Calculated properties

We ran GGA-PBEsol on AgInTe2 in I-42d and found that its unit cell volume (Z = 4) is 528.0 Å³ and its volume per atom is 33.00 Å³.